DFT results

- hexagonal Ti$_6$HfAl intermetallic [P$\bar{6}$m2]: MS-PBEl unit cell volume (8 atoms) 142.4 Å³
- B2 NiGa [Pm$\bar{3}$m]: DFT-PBE unit cell volume 24.84 Å³, number of atoms in the cell 2
- Cu2HgGeSe2Te2 [Amm2]: DFT-r2SCAN volume of the unit cell 829.8 Å³, number of atoms in the cell 32
- cubic Zn$_3$Pb intermetallic [Pm$\bar{3}$m]: MACE-MPA-0 (machine-learned potential) conventional cell volume 81.06 Å³, number of atoms in the cell 4
- trigonal Cs$_2$TcF$_6$ (cesium technetium fluoride) [P$\bar{3}$m1]: DFT (LDA) volume of the conventional unit cell (9 atoms) 150.7 Å³, volume per atom 16.74 Å³
- hexagonal MoS$_2$ (molybdenum sulfide) [P6$_3$/mmc]: r2SCAN+D4 volume of the unit cell 118.6 Å³, number of formula units Z 2
- orthorhombic Cs$_2$RbAgTe$_2$ (cesium rubidium silver telluride) [Cmcm]: DFT-r2SCAN unit cell volume 1092 Å³, number of formula units Z 4
- orthorhombic MgCdZn$_2$O$_4$ (magnesium cadmium zinc oxide) [Amm2]: r2SCAN+rVV10 cell volume 212.5 Å³, number of formula units Z 2
- orthorhombic SnGeO$_4$ [Pnc2]: DFT-PBEsol cell volume V 127.2 Å³, number of formula units Z 2, volume per atom 10.60 Å³
- tetragonal Si$_2$ZrGeO$_8$ [I$\bar{4}$2m]: MACE-MPA-0 (machine-learned potential) cell volume V 246.4 Å³, number of atoms in the cell 24, volume per atom 10.27 Å³
- trigonal Au$_2$Sn intermetallic [P$\bar{3}$m1]: r2SCAN+rVV10 unit cell volume (Z = 1) 64.83 Å³
- Cu2SnSeTe2 [Cmc21]: DFT-r2SCAN unit cell volume (24 atoms) 645.5 Å³
- WMo3 [P4/mmm]: PET-OMat-S (machine-learned potential) cell volume V (4 atoms) 63.53 Å³
- hcp Ag [P6$_3$/mmc]: DFT-PBEsol unit cell volume (2 atoms) 33.43 Å³
- hexagonal MoVTe$_4$ (molybdenum vanadium telluride) [P$\bar{6}$m2]: rev-vdW-DF2 volume of the conventional unit cell (6 atoms) 151.2 Å³, volume per atom 25.19 Å³
- tetragonal Ca$_4$GeTe$_2$ [I$\bar{4}$2d]: r2SCAN+rVV10 unit cell volume 807.5 Å³, number of formula units Z 4
- tetragonal NaLiAl$_2$Te$_4$ (sodium lithium aluminum telluride) [I$\bar{4}$]: r2SCAN+D3(BJ) unit cell volume 505.6 Å³, number of formula units Z 2
- trigonal MgGeBi$_2$ [P$\bar{3}$m1]: r2SCAN+rVV10 unit cell volume 2305 Å³, number of atoms in the cell 80
- Hg4TeSeS2 [Cm, monoclinic]: revPBE unit cell volume 500.6 Å³, number of formula units Z 2
- orthorhombic VNi$_5$ intermetallic [Cmmm]: DFT-HSE06 volume of the conventional unit cell 128.1 Å³, number of atoms in the cell 12
- MnCu4Sn [F-43m]: DFT-r2SCAN cell volume V (24 atoms) 331.9 Å³
- tetragonal Cd$_2$NF [I4$_1$/amd]: r2SCAN+rVV10 conventional cell volume 228.0 Å³, number of formula units Z 4
- TlCuCdS2 [I-4m2]: DFT-r2SCAN unit cell volume 223.6 Å³, number of atoms in the cell 10
- rhombohedral CuBiSe$_2$ (copper bismuth selenide) [R$\bar{3}$m]: DFT (LDA) unit cell volume (hexagonal axes) 254.4 Å³, number of formula units Z 3, volume per atom 21.20 Å³
- orthorhombic Sc$_2$Cu$_2$Sn intermetallic [Cmmm]: DFT-PBEsol conventional cell volume 176.9 Å³, number of atoms in the cell 10
- trigonal VSnS$_3$Se [P3m1]: r2SCAN+D3(BJ) volume of the conventional unit cell 247.6 Å³, number of formula units Z 2, volume per atom 20.63 Å³
- ScIn3O6 [R3]: DFT-r2SCAN conventional cell volume (hexagonal axes) 374.7 Å³, number of formula units Z 3
- tetragonal Nb$_3$TaMo$_4$ intermetallic [P4/mmm]: DFT-HSE06 cell volume V 131.5 Å³, number of atoms in the cell 8
- monoclinic Pd$_4$AuSn intermetallic [C2/m]: SevenNet-0 (machine-learned potential) cell volume V 200.7 Å³, number of atoms in the cell 12
- fluorite-type PtAl2 [Fm-3m]: EAM (force field) unit cell volume (12 atoms) 202.7 Å³
- Al3GaO6 [R-3]: DFT-PBEsol unit cell volume (hexagonal axes, 60 atoms) 531.2 Å³
- Na2MnI6 [Fm-3m]: MS1 volume of the unit cell (Z = 4) 1415 Å³